Compound, Symmetry, Theory, Result
NiPdPt₂Fe₂, P4mm, SCAN+rVV10, volume of the conventional unit cell (Z = 1) 78.89 Å³; volume per atom 13.15 Å³
rock-salt TiC, Fm3̄m, DFT-r2SCAN, cell volume 81.34 Å³; number of atoms in the cell 8
CdNaCsO₂, C2/m, CAM-B3LYP, unit cell volume 381.8 Å³; number of formula units Z 4
2H-WTe₂, -, rev-vdW-DF2, unit cell volume 154.0 Å³; number of formula units Z 2
Zr₂PbBaO₆, P4/mmm, MACE-MPA-0 (machine-learned potential), unit cell volume (Z = 1) 151.7 Å³; volume per atom 15.17 Å³
Rh₂Sb, Fm3̄m, MACE-MPA-0 (machine-learned potential), conventional cell volume (Z = 4) 218.7 Å³
Nb₂TaS₂Se₄, P3m1, r²SCAN+rVV10, conventional cell volume 191.3 Å³; number of atoms in the cell 9; volume per atom 21.25 Å³
PdPtSi₂, P2₁/m, DFT-r2SCAN, volume of the conventional unit cell (8 atoms) 119.7 Å³